SrAg2SnS4 (space group I222)
functional: PET-OMat-S+D3(BJ) (machine-learned potential)
unit-cell volume (Z = 2): 371.7 Å³

orthorhombic Al4PAs3 (space group Amm2, No. 38)
functional: SCAN+rVV10
unit-cell volume (16 atoms): 353.5 Å³

trigonal PbSi7C8 (space group P3m1, No. 156)
functional: PET-OMat-S (machine-learned potential)
unit-cell volume (Z = 1): 182.0 Å³

cubic RbPt2 (space group Fd-3m, No. 227)
functional: PBE
unit-cell volume (24 atoms): 505.7 Å³

orthorhombic MgZnS2 (space group Pna21, No. 33)
functional: r²SCANh
unit-cell volume: 337.9 Å³
number of formula units Z: 4

ZrHfSi2 (space group P21/m)
functional: PBEsol
unit-cell volume: 135.8 Å³
number of formula units Z: 2

monoclinic Cs2GeO2S (space group C2/m, No. 12)
functional: r²SCAN+rVV10
unit-cell volume: 639.6 Å³
number of atoms in the cell: 24

GdScO3 (space group Pnma)
functional: LAK
unit-cell volume (20 atoms): 256.6 Å³

K4Se3S (space group P3m1)
functional: PBEsol
unit-cell volume (8 atoms): 256.2 Å³
volume per atom: 32.02 Å³

tetragonal Lu3O4Cl (space group P4/mmm, No. 123)
functional: r2SCAN
unit-cell volume (Z = 1): 126.6 Å³

ZnAl3TiN5 (space group R3m)
functional: HSE06
unit-cell volume (hexagonal axes, Z = 3): 313.5 Å³

anti-B-sesquioxide-type magnesium nitride (space group C2/m, No. 12)
functional: r²SCAN+D4
unit-cell volume: 342.2 Å³
number of formula units Z: 6

monoclinic NbVO4 (space group P2/c, No. 13)
functional: r²SCANh
unit-cell volume (Z = 2): 129.8 Å³
volume per atom: 10.82 Å³

rhombohedral Ca2STe (space group R3m, No. 160)
functional: AM05
unit-cell volume (hexagonal axes): 325.5 Å³
number of atoms in the cell: 12

BaPtS2 (space group Cmcm)
functional: r²SCAN+rVV10
unit-cell volume (Z = 4): 407.0 Å³
volume per atom: 25.44 Å³

orthorhombic HfTi2N3Cl3 (space group Aea2, No. 41)
functional: r²SCAN+rVV10
unit-cell volume: 2691 Å³
number of atoms in the cell: 144

tetragonal AlTiO3F (space group P42/m, No. 84)
functional: r2SCAN
unit-cell volume (48 atoms): 475.2 Å³

trigonal Pb2Si4C3Ge3 (space group P3m1, No. 156)
functional: rev-vdW-DF2
unit-cell volume (Z = 1): 215.0 Å³
volume per atom: 17.92 Å³

hexagonal SrAuH (space group P-6m2, No. 187)
functional: r2SCAN
unit-cell volume: 66.75 Å³
number of atoms in the cell: 3

β-bismuth tantalate
functional: PBEsol
unit-cell volume (Z = 4): 322.5 Å³

cubic MgZrIrNi (space group F-43m, No. 216)
functional: r2SCAN
unit-cell volume: 252.3 Å³
number of atoms in the cell: 16
volume per atom: 15.77 Å³

Ti8C6SbAs (space group P2/m)
functional: PBEsol
unit-cell volume (16 atoms): 190.7 Å³

orthorhombic BaBiLiSSe2 (space group Cmcm, No. 63)
functional: PBEsol
unit-cell volume (24 atoms): 609.8 Å³

Zr2FeSi2 (space group C2/m)
functional: r²SCAN+rVV10
unit-cell volume (20 atoms): 317.9 Å³
volume per atom: 15.89 Å³

trigonal HfSTe (space group P3m1, No. 156)
functional: r²SCAN+D3(BJ)
unit-cell volume (6 atoms): 160.3 Å³

WO3 (space group Pbcm)
functional: r2SCAN
unit-cell volume (16 atoms): 223.4 Å³

monoclinic Al2SnO5 (space group C2/c, No. 15)
functional: r2SCAN
unit-cell volume (Z = 4): 319.4 Å³
volume per atom: 9.980 Å³

hexagonal Zr3Ir2RhGa3 (space group P-62m, No. 189)
functional: PBEsol
unit-cell volume: 150.6 Å³
number of formula units Z: 1
volume per atom: 16.73 Å³

cubic CrFeCoZn (space group F-43m, No. 216)
functional: MACE-MPA-0 (machine-learned potential)
unit-cell volume (16 atoms): 201.5 Å³

LaCuTe2 (space group R-3m)
functional: r2SCAN
unit-cell volume (hexagonal axes): 491.9 Å³
number of atoms in the cell: 12

trigonal TiMo3S5Te3 (space group P3m1, No. 156)
functional: HSE06+D3(BJ)
unit-cell volume: 228.9 Å³
number of formula units Z: 1

rhombohedral Ta3Nb3InSn (space group R3, No. 146)
functional: PBE
unit-cell volume (hexagonal axes, Z = 3): 453.6 Å³